{"formula": "HfW2", "sg": "P6_3/mmc", "xc": "BEEF-vdW", "unit cell volume (12 atoms) [Å³]": 221.7}
{"formula": "Ca2TeO", "sg": "P4/mmm", "xc": "DFT-PBEsol", "unit-cell volume (4 atoms) [Å³]": 95.91, "volume per atom [Å³]": 23.98}
{"formula": "TaZrC2", "sg": "P-6", "xc": "SOGGA", "conventional cell volume (Z = 3) [Å³]": 156.5}
{"formula": "Cu3Sc", "sg": "I4/mmm", "xc": "DFT-r2SCAN", "unit cell volume (8 atoms) [Å³]": 111.0}